2H beta-copper thiocyanate; r2SCAN; electron Frohlich coupling 1.07; electron polaron binding 19 meV; electron polaron mass 0.94 m_e; hole Frohlich coupling 0.935; hole polaron binding 17 meV; hole polaron mass 1.2 m_e
orthorhombic potassium yttrium pentafluoride (K2YF5) (Pnma, orthorhombic); r2SCAN; electron Frohlich coupling 4.25; electron polaron binding 200 meV; electron polaron mass 1.6 m_e; hole Frohlich coupling 20.4; mean longitudinal polar phonon 44 meV
tetragonal Cu2YLaO2S2 (P4mm, tetragonal); r2SCAN; electron Frohlich coupling 1.29; electron polaron binding 53 meV; electron polaron mass 0.53 m_e; hole Frohlich coupling 2.20; hole polaron binding 92 meV; hole polaron mass 1.8 m_e
orthorhombic Hg2MgS3 (Imm2, orthorhombic); r2SCAN+rVV10 and r2SCAN; electron Frohlich coupling 0.706; electron polaron binding 19 meV; electron polaron mass 0.15 m_e; hole Frohlich coupling 1.51; hole polaron binding 41 meV; hole polaron mass 0.74 m_e
Cu2InAlS4 (I-42m); r2SCAN; electron Frohlich coupling 0.359; electron polaron binding 13 meV; electron polaron mass 0.22 m_e; hole Frohlich coupling 0.752; hole polaron binding 28 meV; hole polaron mass 1.0 m_e
cubic AlCoFeTi (F-43m, cubic); r2SCAN; electron Frohlich coupling 0.159; electron polaron binding 7.2 meV; electron polaron mass 0.90 m_e; hole Frohlich coupling 0.117; hole polaron binding 5.4 meV; hole polaron mass 0.52 m_e
monoclinic Pt3Zn2O8 (C2/m, monoclinic); r2SCAN; electron Frohlich coupling 1.33; electron polaron binding 62 meV; electron polaron mass 1.3 m_e; hole Frohlich coupling 1.68; hole polaron binding 78 meV; hole polaron mass 2.2 m_e
monoclinic silicon arsenide; r2SCAN+rVV10 and r2SCAN; electron Frohlich coupling 0.075; electron polaron binding 2.9 meV; electron polaron mass 0.38 m_e; hole Frohlich coupling 0.106; hole polaron binding 4.1 meV; hole polaron mass 0.59 m_e